Sc₂Cu₃In₂ in R-3m was studied in r²SCAN, where its cell volume (hexagonal axes) equals 384.1 Å³ and its number of atoms in the cell equals 21.
Nb6Mo5Ru in Immm was studied in r²SCAN, where its unit cell volume (Z = 2) equals 396.5 Å³.